PtLa2O4 in I4/mmm, tetragonal | PBEsol | unit cell volume: 204.4 Å³ | number of formula units Z: 2 | volume per atom: 14.60 Å³
CrV2Ti3N6 in C2/m, monoclinic | r2SCAN+rVV10 | unit cell volume (Z = 2): 220.0 Å³
GeScSbTe4 in I-4m2 | PW91 | unit cell volume: 433.9 Å³ | number of atoms in the cell: 14 | volume per atom: 30.99 Å³
Ti2ZrN in Cmmm, orthorhombic | r2SCAN | unit cell volume (8 atoms): 121.1 Å³
titanium pyroarsenate in C2, monoclinic | r2SCAN | unit cell volume: 253.6 Å³ | number of atoms in the cell: 20
ordered Ba3ZnGa0.5In1.5 in Immm, orthorhombic | PET-OMat-S (machine-learned potential) | unit cell volume (24 atoms): 897.6 Å³
In3NPAs in Cm, monoclinic | PBEsol | unit cell volume (Z = 2): 268.4 Å³
C14H14Cl2N2OZn in P-1, triclinic | rVV10 | unit cell volume: 718.8 Å³ | number of formula units Z: 2